At the r2SCAN meta-GGA level, Pt5GeSb in P4/mmm shows an unscreened Drude ħω_p of 3.49 eV, a minimum Drude plasma frequency over polarization directions of 3.13 eV, a lowest plasmon energy of 21.66 eV, a fraction of incident sunlight absorbed by an opaque specimen of 41 %, a visible light transmission (VLT) through a 10 nm film of 13 % and a spectral extent of optical hyperbolicity of 0.00 eV. According to r2SCAN meta-GGA, La5IrAg2 in Pbam has an unscreened Drude ħω_p of 2.20 eV, a minimum Drude plasma frequency over polarization directions of 1.93 eV, a lowest plasmon energy of 11.27 eV, a −Re(ε)/Im(ε) at a wavelength of 633 nm of 0.59, a fraction of incident sunlight absorbed by an opaque specimen of 39 % and a visible light transmission (VLT) through a 10 nm film of 37 %.